Q: What does EAM (force field) give for Fe₂Co₃ (R3̄m)?
A: The unit cell volume (hexagonal axes, Z = 3) is 169.5 Å³.